Calculated properties

Compound; Symmetry; System; Method; Remark; Result
BiMoN3; No. 63; -; r²SCAN; doubtful: two programs disagree under PBEsol; formation enthalpy 0.14 eV per atom
FeSiP3O11; R-3c; -; r2SCAN+U; -; specific heat at constant volume at 298 K 0.689 J g⁻¹ K⁻¹
Sr4In5Ge2; P2/m; -; r²SCAN; -; "L* (CIELAB colour) 76; color coordinate a* -2; colour coordinate b* -2; CIELAB chroma C* 2"
NdPt5; No. 191; (10-11)-oriented surface, terminated by Pt over NdPt2; r²SCAN; -; electron work function 4.55 eV
C6H12MgO14P2; No. 2; electrons in the conduction band; HSE06 + SOC; -; "Seebeck coefficient (1e+18 cm⁻³ doping, 900 K) -739 μV/K; Seebeck coefficient (1e+19 cm⁻³ doping, 900 K) -541 μV/K; Seebeck coefficient (1e+20 cm⁻³ doping, 900 K) -342 μV/K; Seebeck coefficient (1e+21 cm⁻³ doping, 900 K) -136 μV/K"
Sc2CuO4; No. 130; -; GGA-PBEsol; not the ground state; bulk modulus B0 162 GPa
C6H4Cl4GaNSTe; No. 2; -; r2SCAN+rVV10; -; "avg. Bader vol. (N) 13.6 Å^3; avg. Bader vol. (H) 6.3 Å^3; avg. Bader vol. (Ga) 10.7 Å^3; avg. Bader vol. (C) 10.6 Å^3; avg. Bader vol. (Te) 27.7 Å^3; avg. Bader vol. (S) 26.4 Å^3"
ordered In0.5Ga0.5P0.5Sb0.5; No. 156; -; r²SCAN; -; cell volume per atom 27.4 A^3/atom